Simulation summary

Task: estimate the r2SCAN+U result for Li4NiTiO6 in C2, #5.
Answer: unit cell volume 201.4 Å³ and number of atoms in the cell 24

Task: estimate the DFT-PBEsol result for Heusler ScPd2Sn.
Answer: unit cell volume (Z = 4) 274.0 Å³ and volume per atom 17.12 Å³

Task: estimate the DFT-PBEsol result for palladium.
Answer: unit cell volume (4 atoms) 58.33 Å³

Task: estimate the DFT (r2SCAN) result for GeTa2O6 in C2/c, #15.
Answer: unit cell volume 453.2 Å³ and number of formula units Z 4

Q: What does PET-MAD-S 1.6 (machine-learned potential) give for Mo2As3P in Cm, #8?
A: The unit cell volume is 199.0 Å³ and the number of formula units Z is 2.

Q: What does DFT (r2SCAN) give for Sc3Co7Ga2 in R-3m?
A: The unit cell volume (hexagonal axes, 36 atoms) is 496.8 Å³.

Task: estimate the DFT (r2SCAN) result for MgHf3Mn2 in P4/mmm, #123.
Answer: unit cell volume 107.8 Å³, number of atoms in the cell 6 and volume per atom 17.96 Å³

Q: What does DFT (r2SCAN) give for Ag3SBr in Fmm2?
A: The unit cell volume (40 atoms) is 895.7 Å³.

Task: estimate the DFT (r2SCAN) result for gallium oxide in Ia-3, #206.
Answer: unit cell volume 795.0 Å³, number of formula units Z 16 and volume per atom 9.938 Å³

Q: What does PW91 give for D022 vanadium trialuminide?
A: The unit cell volume is 117.8 Å³ and the number of formula units Z is 2.

Q: What does DFT (r2SCAN) give for β-nickel monoaluminide?
A: The unit cell volume is 23.48 Å³ and the number of formula units Z is 1.

Q: What does DFT (r2SCAN) give for AcSI in R-3m, #166?
A: The unit cell volume (hexagonal axes) is 717.8 Å³ and the number of atoms in the cell is 18.

Q: What does r2SCAN+rVV10 give for elpasolite cesium sodium lanthanum bromide?
A: The unit cell volume (Z = 4) is 1507 Å³ and the volume per atom is 37.68 Å³.

Q: What does HSEsol give for VFeGa in I4mm, #107?
A: The unit cell volume (Z = 2) is 70.84 Å³.

Task: estimate the B3PW91 result for InGa3P2Sb2 in Cmm2.
Answer: unit cell volume (16 atoms) 414.3 Å³

Task: estimate the hybrid DFT (HSE06) result for Ca4HfN4 in P-1.
Answer: unit cell volume (Z = 2) 302.4 Å³ and volume per atom 16.80 Å³

Task: estimate the r2SCAN+U result for CrP2O7 in C2/c, #15.
Answer: unit cell volume 912.8 Å³ and number of formula units Z 8

Q: What does DFT (r2SCAN) give for LiPaUO6 in C2/c, #15?
A: The unit cell volume is 444.6 Å³ and the number of atoms in the cell is 36.

Task: estimate the DFT (r2SCAN) result for TiTaWCo in F-43m, #216.
Answer: unit cell volume (16 atoms) 239.2 Å³

Q: What does rev-vdW-DF2 give for As2SiWO8 in Pm?
A: The unit cell volume (12 atoms) is 177.1 Å³.

Task: estimate the DFT-PBEsol result for cupric oxide in P6_3mc, #186.
Answer: unit cell volume (4 atoms) 44.06 Å³

Q: What does r2SCAN+U give for Mg11Ni24VO36 in Cmmm, #65?
A: The unit cell volume (Z = 2) is 1326 Å³.

Task: estimate the PBEsol0 result for ZrSiC2 in R3m, #160.
Answer: unit cell volume (hexagonal axes) 312.8 Å³ and number of atoms in the cell 24

Task: estimate the r2SCAN0 result for braunite (Mn7SiO12).
Answer: unit cell volume (Z = 8) 1638 Å³ and volume per atom 10.24 Å³

Task: estimate the HISS result for Sc3Pt2Zn in P4/mmm, #123.
Answer: unit cell volume 108.0 Å³ and number of atoms in the cell 6

Task: estimate the DFT (r2SCAN) result for Cd4BeTe5 in I-4.
Answer: unit cell volume (Z = 2) 644.6 Å³

Q: What does r2SCAN+rVV10 give for Ba2Pt in R-3m, #166?
A: The unit cell volume (hexagonal axes) is 399.6 Å³ and the number of atoms in the cell is 9.

Task: estimate the DFT (r2SCAN) result for Pt2AgB in P6_3/mmc, #194.
Answer: unit cell volume (Z = 2) 111.0 Å³

Q: What does DFT-PBEsol give for Cs3Ga3Sb2AsH3 in R3, #146?
A: The unit cell volume (hexagonal axes) is 939.7 Å³ and the number of formula units Z is 3.

Q: What does DFT-PBE give for Mg2LaMn9 in P63/mmc?
A: The unit cell volume is 363.4 Å³ and the number of atoms in the cell is 24.

Task: estimate the r2SCAN+rVV10 result for Rb3Lu2Sc7Te12 in C2/m, #12.
Answer: unit cell volume 1439 Å³ and number of formula units Z 2

Task: estimate the DFT-PBEsol result for Ti5Cr in Cmmm, #65.
Answer: unit cell volume (12 atoms) 187.5 Å³ and volume per atom 15.62 Å³